DFT results

compound, space group, functional, remark, result
GeC, P-6m2, DFT-LDA, -, unit cell volume (8 atoms) 95.13 Å³
CaGa2SiN4, I-42m, DFT (PBEsol), -, unit cell volume 186.4 Å³; number of atoms in the cell 16
PtSr2, #166, r2SCAN meta-GGA, -, "unit cell volume (hexagonal axes, 9 atoms) 349.8 Å³"
Sn2Cu3Ni3, #47, HSE06 hybrid DFT, -, unit cell volume 106.7 Å³; number of formula units Z 1; volume per atom 13.34 Å³
Ni9Pd2Co, #123, MACE-MPA-0 (machine-learned potential), -, unit cell volume 141.0 Å³; number of atoms in the cell 12
NiRuGe2, #26, DFT-LDA, -, unit cell volume (8 atoms) 107.8 Å³; volume per atom 13.47 Å³
Cu2SrO4, #128, HSE06 hybrid DFT, -, unit cell volume 197.5 Å³; number of formula units Z 2
Ru2VSi, #225, SevenNet-0 (machine-learned potential), not the ground state, unit cell volume (16 atoms) 209.9 Å³; volume per atom 13.12 Å³
Rb2ScAgCl6, P4/mmm, PET-OMat-S (machine-learned potential), -, unit cell volume (Z = 1) 295.5 Å³
Sc2NS, #194, PET-MAD-S 1.6 (machine-learned potential), -, unit cell volume 113.8 Å³; number of atoms in the cell 8
CuNiTe4, #10, DFT (PBEsol), -, unit cell volume 133.8 Å³; number of formula units Z 1
PbSr3O4, #38, N12-SX, -, unit cell volume (16 atoms) 281.5 Å³
TlNO3-III, #62, r2SCAN meta-GGA, -, unit cell volume 602.4 Å³; number of atoms in the cell 40; volume per atom 15.06 Å³
Pt2CuAl3, P-3m1, DFT-LDA, -, unit cell volume 81.72 Å³; number of atoms in the cell 6
TiLiSe2, #166, DFT (PBEsol), -, unit cell volume (hexagonal axes) 214.2 Å³; number of formula units Z 3
SnGe2Si2, #5, r2SCAN+rVV10, -, unit cell volume 469.2 Å³; number of atoms in the cell 20
SnCdAu2S4, #121, HISS, -, unit cell volume (16 atoms) 381.6 Å³
PtIrGe, #216, r2SCAN meta-GGA, -, unit cell volume 191.9 Å³; number of formula units Z 4
Pb2ZnBeSbPAs2, #1, r2SCAN+SOC, -, unit cell volume 204.8 Å³; number of atoms in the cell 8
Hf3Pt4Ge4, Immm, PET-OMat-S (machine-learned potential), -, unit cell volume (22 atoms) 380.7 Å³; volume per atom 17.31 Å³
Mn6MgSe5Te2, #160, r2SCAN meta-GGA, -, "unit cell volume (hexagonal axes, Z = 3) 1167 Å³; volume per atom 27.79 Å³"
Zr4SnSbN2, P-6m2, r2SCAN meta-GGA, -, unit cell volume (Z = 1) 139.4 Å³; volume per atom 17.42 Å³
Bi3Mg4Cs, #123, MACE-MPA-0 (machine-learned potential), -, unit cell volume (8 atoms) 277.0 Å³; volume per atom 34.63 Å³
Zr2N2Te, #71, DFT-LDA, -, unit cell volume (Z = 2) 186.3 Å³; volume per atom 18.63 Å³
Zr2MgN3Cl, #123, r2SCAN meta-GGA, -, unit cell volume (7 atoms) 96.47 Å³
In2TeSe, Cm, r2SCAN+D3(BJ), doubtful: it relaxed to a cell whose proportions differ from the given one's by over 8%, unit cell volume 240.4 Å³; number of formula units Z 2; volume per atom 30.05 Å³
GaZnAg, #12, r2SCAN meta-GGA, -, unit cell volume (12 atoms) 206.0 Å³
AlB3P4, #215, r2SCAN meta-GGA, -, unit cell volume 111.0 Å³; number of formula units Z 1; volume per atom 13.87 Å³
alpha-Mo3Eu2O12, -, r2SCAN meta-GGA, -, unit cell volume (Z = 4) 946.6 Å³
BiCu2InTe4, C2/m, r2SCAN+rVV10, -, unit cell volume (Z = 8) 1890 Å³
Sc2AsPO8, #119, MACE-MPA-0 (machine-learned potential), -, unit cell volume 276.5 Å³; number of atoms in the cell 24
GaAl3N2Bi2, Cmm2, r2SCAN meta-GGA, -, unit cell volume (16 atoms) 318.8 Å³